{"formula": "Sc2MgPd4Ga", "sg": "R-3m", "xc": "r2SCAN meta-GGA", "E_f [eV/atom]": -0.9}
{"formula": "cubic ZnCr2O4(100) with an orthorhombic V3B4(001) overlayer", "xc": "r2SCAN+rVV10", "shortest nearest-neighbour distance across the interface [Å]": 1.73}
{"formula": "TbP", "sg": "Fm-3m", "xc": "r2SCAN + SOC", "remark": "The undoped crystal's own electrons and holes change the coefficient by 10 μV/K or more up to 10²⁰ per cm³ at 300 K, up to 10²¹ at 600 K and up to 10²¹ at 900 K, and the second set's often at heavier doping and lower temperature too. Those values, of which some even have their sign reversed, hang on the overlap, and on giving electrons and holes the same relaxation time. r2SCAN can close a real gap. In the DFT code and without spin-orbit coupling, HSE06 gives these bands no gap", "Seebeck coefficient at zero doping and 300 K with 1/τ(E) ∝ DOS(E) [uV/K]": -5, "Seebeck coefficient at zero doping and 600 K with 1/τ(E) ∝ DOS(E) [uV/K]": -10, "Seebeck coefficient at zero doping and 900 K with 1/τ(E) ∝ DOS(E) [uV/K]": -15}
{"formula": "HoSe2", "sg": "P4/nmm", "xc": "r2SCAN+rVV10, for the best-conducting or the mean polarisation", "remark": "above a zero of ε1 at 2.36 eV that is too damped to count", "first plasmon energy E_p (best-conducting or mean polarisation) [eV]": 18.36}
{"formula": "CdHgC2N4", "sg": "R-3m", "case": "(2,2) superlattice", "xc": "DFT-LDA", "remark": "doubtful", "directionally averaged hole effective mass (harmonic mean) [m_e]": 1.043}
{"formula": "La5Ru2", "sg": "C2/c", "case": "neutral La monovacancy, 8f site at (0.21, 0.07, 0.33), La-rich conditions", "xc": "r2SCAN meta-GGA", "energy of formation [eV]": 1.9}
{"formula": "LaOS", "sg": "Cmce", "xc": "perturbation theory (r2SCAN)", "electronic dielectric constant supplied to AMSET": 5.3}
{"formula": "RaLaFeO4", "sg": "I4mm", "xc": "r2SCAN+U", "mean atomic volume [Å^3/atom]": 16}
{"formula": "Zn3Se2S", "sg": "Cc", "xc": "r2SCAN meta-GGA", "remark": "signs depend on the cell's orientation", "piezoelectric stress coefficient e31 [C/m2]": 0.03, "piezoelectric stress coefficient e32 [C/m2]": 0.02, "piezoelectric stress coefficient e33 [C/m2]": -0.05, "piezoelectric stress coefficient e35 [C/m2]": 0.00}
{"formula": "La2VZnN", "sg": "P4/mmm", "xc": "r2SCAN meta-GGA", "reflection dip wavelength λ_dip [nm]": 740, "reflectance at the dip minimum [%]": 50}
{"formula": "Dion–Jacobson CsBiNb2O7", "xc": "r2SCAN meta-GGA", "density of states effective mass for electrons [m_e]": 2.4, "conduction-band effective DOS at 300 K [per cm³]": 9.5e+19, "energy separation to the next conduction band [eV]": 0.00, "effective mass of holes [m_e]": 7.2, "density of states effective mass of holes [m_e]": 10, "valence-band effective DOS at 300 K [per cm³]": 8.3e+20}
{"formula": "Zr2AgC", "sg": "R-3m", "xc": "r2SCAN meta-GGA", "electric field gradient V_zz at Zr [×10²¹ V/m²]": 4.25, "Zr-site field-gradient asymmetry parameter": 0.00, "Zr quadrupolar coupling magnitude [MHz]": 18.1, "max. NQR freq. (Zr) [MHz]": 5.42, "electric field gradient V_zz at Ag [×10²¹ V/m²]": -5.74, "Ag-site field-gradient asymmetry parameter": 0.00}
{"formula": "M-type TbTaO4", "case": "native Tb interstitial", "xc": "HSE06 hybrid DFT", "remark": "4f levels left out", "(+3/+2) thermodynamic transition level above the valence band edge [eV]": 3.77, "(+3/+2) thermodynamic transition level below the conduction band edge [eV]": 1.94, "(+2/+1) thermodynamic transition level above the valence band edge [eV]": 4.12, "(+2/+1) thermodynamic transition level below the conduction band edge [eV]": 1.58, "(+1/0) thermodynamic transition level above the valence band edge [eV]": 4.70, "(+1/0) thermodynamic transition level below the conduction band edge [eV]": 1.01}
{"formula": "Sr3ScV2O9", "sg": "P-3m1", "xc": "r2SCAN+U", "C11 [GPa]": 307, "C12 [GPa]": 103, "C13 [GPa]": 113, "C33 [GPa]": 298, "C44 [GPa]": 99.4, "C14 [GPa]": -1.3}
{"formula": "Ag3AsS4", "sg": "Pmn2_1", "case": "S-on-As antisite defect, at the defect's most favorable μ limit", "xc": "r2SCAN with HSE06 band edges", "formation energy (charge +1, Fermi level at VBM) [eV]": 1.03, "formation energy (charge 0, Fermi level at VBM) [eV]": 1.76, "formation energy (charge -1, Fermi level at VBM) [eV]": 2.78}
{"formula": "Ga2SeS", "sg": "Cm", "xc": "r2SCAN+D3(BJ)", "ρ [g/cm³]": 4.475, "mean NN distance [Å]": 2.383, "unit-cell parameter a [Å]": 10.02, "b lattice parameter [Å]": 3.694, "c lattice constant [Å]": 5.241, "angle β between the conventional lattice vectors a and c [degrees]": 106.7}